1. Ba2CoF6 in P-1: r²SCAN+U average on-site force constant of Ba 108 N/m, average on-site force constant of Co 223 N/m, average on-site force constant of F 78 N/m
2. molybdenum chromium boride (MoCrB) in Pnma, #62: DFT (r2SCAN) ε2 at 0.5 eV excluding the intraband (Drude) term 117, ε2 at 0.75 eV excluding the intraband (Drude) term 64, ε2 at 1 eV excluding the intraband (Drude) term 47, ε2 at 1.25 eV excluding the intraband (Drude) term 33, ε2 at 1.5 eV excluding the intraband (Drude) term 27, ε2 at 2 eV excluding the intraband (Drude) term 24
3. indium chromium tin chloride (InCrSnCl6) in P312, #149: r²SCAN+U+rVV10 total magnetic moment per atom 0.0 μB per atom
4. AsRhTe in Pca21, #29: r²SCAN shifted to the HSE06 gap calculated absorption onset relative to the band gap 0.47 eV, lowest photon energy with direct absorption coefficient α_dir ≥ 10 μm⁻¹ 1.61 eV, α_direct at λ = 589 nm 41 per μm, ideal PCE at 0.5 μm absorber thickness (direct transitions only) 18.8 %